{"compound": "cubic W", "space_group": "Im-3m, no. 229", "method": "DFT (PBEsol)", "largest normal-mode wavenumber at the simulation cell's Brillouin-zone center [cm-1]": 182.2, "Poisson's ratio (Hill)": 0.292, "longitudinal sound velocity v_l (polycrystalline) [km s⁻¹]": 5.261, "transverse acoustic velocity v_T in polycrystalline form [km s⁻¹]": 2.849, "Debye temperature (elastic) [K]": 378.3, "experiment": "Poisson's ratio 0.28 (bulk), longitudinal speed of sound 5208 m/s (bcc, polycrystal), transverse speed of sound 2910 m/s, Debye temperature 400 K (calorimetric, low-temperature limit)"}
{"compound": "cubic Li3La", "space_group": "Pm-3m, no. 221", "method": "PET-OMAD-S (machine-learned potential)", "largest normal-mode wavenumber at the simulation cell's Brillouin-zone center [cm-1]": 272.5}
{"compound": "Li8Ge2SO7", "space_group": "Pm", "method": "DFT (PBE)", "largest normal-mode wavenumber at the simulation cell's Brillouin-zone center [cm-1]": 707.8, "energy relative to the composition-weighted average of Li4GeO4 and Li4GeS4 in their Cmcm forms [meV atom⁻¹]": 47.92}
{"compound": "cubic Cu", "space_group": "Fm-3m, no. 225", "method": "DFT (PBEsol)", "largest normal-mode wavenumber at the simulation cell's Brillouin-zone center [cm-1]": 256.7, "Poisson's ratio (Hill)": 0.340, "longitudinal sound velocity v_l (polycrystalline) [km s⁻¹]": 5.124, "transverse acoustic velocity v_T in polycrystalline form [km s⁻¹]": 2.522, "Debye temperature (elastic) [K]": 375.1, "experiment": "Poisson's ratio 0.36 (commercially pure), longitudinal speed of sound 4760 m/s (298 K, annealed), transverse speed of sound 2.325 km/s (293 K), Debye temperature 344 K (calorimetric, limit T to 0 K)"}
{"compound": "trigonal Ni2RuAl3", "space_group": "P-3m1, no. 164", "method": "PET-OMAD-S (machine-learned potential)", "largest normal-mode wavenumber at the simulation cell's Brillouin-zone center [cm-1]": 360.1, "energy relative to the composition-weighted average of RuAl and NiAl in their Pm-3m forms [meV atom⁻¹]": -1.882}
{"compound": "orthorhombic NaLiCdSiO4", "space_group": "Pmm2, no. 25", "method": "MACE-MPA-0 (machine-learned potential)", "largest normal-mode wavenumber at the simulation cell's Brillouin-zone center [cm-1]": 772.2}
{"compound": "orthorhombic AgLiH4N2", "space_group": "Fdd2, no. 43", "method": "DFT (PBEsol)", "largest normal-mode wavenumber at the simulation cell's Brillouin-zone center [cm-1]": 3400}
{"compound": "cubic ordered PbTe0.25S0.75", "space_group": "Pm-3m, no. 221", "method": "DFT (PBEsol)", "remark": "doubtful", "largest normal-mode wavenumber at the simulation cell's Brillouin-zone center [cm-1]": 125.4}